Computed values

hexagonal Pd3B (space group P6_322, hexagonal)
functional: optB88-vdW
density of states within about 0.2 eV of the Fermi energy: 0.345 states/eV per atom